Calculated properties

With GGA-PBEsol, we obtain for CaZnAl (space group P4/nmm) (remark: doubtful) a Drude plasma energy (mean over directions) of 4.782 eV, a Drude plasma energy (in the basal plane) of 5.497 eV, a Drude plasma energy (along c) of 2.856 eV and a resistivity times mean free path, ρλ (along c) of 34.38 10⁻¹⁶ Ω m².

Calculations on Hf3SnH (space group Pm-3m) with GGA-PBEsol yield a Drude plasma energy (mean over directions) of 3.622 eV, a resistivity times mean free path, ρλ (mean over directions) of 11.93 10⁻¹⁶ Ω m² and a Poisson's ratio (Hill average) of 0.383.